{"compound": "Ru3La7", "space_group": "Pnma, No. 62", "method": "r2SCAN", "volume [Å3/atom]": 30}
{"compound": "AlGa2Y", "space_group": "P4/mmm, No. 123", "method": "r2SCAN", "mean ε2 over 800–2500 nm (interband only, no Drude term)": 21}
{"compound": "W2Cr3O15", "space_group": "I-4, No. 82", "method": "r2SCAN", "mass density [g/cm3]": 3.48, "formation energy with respect to competing phases [meV per atom]": 59, "cohesive energy of the solid [eV per atom]": 5.32}
{"compound": "In3PAs2", "space_group": "P3m1", "method": "PBEsol", "minimum optical phonon frequency ω_min at the Γ point (imaginary modes negative) [cm⁻¹]": 38.77}